Simulation summary

[HSE06] Sr6ZrO8 (Fm-3m): unit-cell volume (Z = 4) = 1045 Å³
[PBE] β-yttrium disilicate (C2/m): unit-cell volume = 292.2 Å³, number of formula units Z = 2, volume per atom = 13.28 Å³
[MACE-MPA-0+D3(BJ) (machine-learned potential)] montroydite (mercuric oxide) (Pnma): unit-cell volume = 135.4 Å³, number of atoms in the cell = 8
[r2SCAN] Zr2TiN4 (C2/m): unit-cell volume = 671.4 Å³, number of formula units Z = 8
[r²SCAN+rVV10] ClMgRuY2 (P4/nmm): unit-cell volume (Z = 2) = 228.1 Å³, volume per atom = 22.81 Å³
[r²SCAN+rVV10] Ba2Ir2Zn (R-3m): unit-cell volume (hexagonal axes, Z = 3) = 491.4 Å³
[r2SCAN] Ge4Sn3 (C2/m): unit-cell volume (Z = 4) = 780.8 Å³, volume per atom = 27.89 Å³
[r²SCAN+rVV10] AsF6NiRb (P3): unit-cell volume (9 atoms) = 147.4 Å³, volume per atom = 16.38 Å³